First-principles data

According to strained cells' levels (r2SCAN, without spin-orbit coupling), rhombohedral bismuth telluride in R-3m, no. 166 (temperature: 600, bands: hse06, carriers: holes, doping: 19) has a hole deformation potential of 4.1 eV.
According to strained cells' levels (r2SCAN, without spin-orbit coupling), ZnInAsS in R3m, no. 160 has a hole deformation potential of 3.8 eV.
According to strained cells' levels (r2SCAN, without spin-orbit coupling), Ba2SiSb4 in I-42d (temperature: 300, bands: hse06, carriers: holes, doping: 19) has a hole deformation potential of 0.7 eV.